Computed values

[r2SCAN+D4] CdI2-type ZrTe2: cell volume V (3 atoms) = 94.59 Å³
[PBEsol] NaScTe2 in P63/mmc: unit-cell volume (Z = 2) = 227.9 Å³
[PBEsol] NbTa2Ti3C6 in P3m1: cell volume V = 125.6 Å³, number of atoms in the cell = 12
[PBEsol] OsKCsO4 in I-4: cell volume = 352.5 Å³, number of formula units Z = 2
[HSE06] Cu2Ru3Ba in P6/mmm: cell volume V (6 atoms) = 103.0 Å³
[r2SCAN] WB6O12 in R-3: volume of the conventional unit cell (hexagonal axes) = 633.8 Å³, number of atoms in the cell = 57
[optB88-vdW] AuCs5O2Te in P4/mmm: unit cell volume = 355.0 Å³, number of formula units Z = 1, volume per atom = 39.45 Å³
[PBEsol] ordered KI0.5Cl0.5 in P4/mmm: volume of the unit cell = 150.7 Å³, number of atoms in the cell = 4
[r2SCAN] Pt2K4B in I4/mmm: unit cell volume (Z = 2) = 584.2 Å³, volume per atom = 41.73 Å³
[r2SCAN] FeBiO3 in P2/c: unit-cell volume (Z = 4) = 340.6 Å³
[HSE06+D3] C10H6Br2N4 in P-1: cell volume (Z = 2) = 559.0 Å³
[r2SCAN] GdHIF in R-3m: conventional cell volume (hexagonal axes, 24 atoms) = 472.6 Å³, volume per atom = 19.69 Å³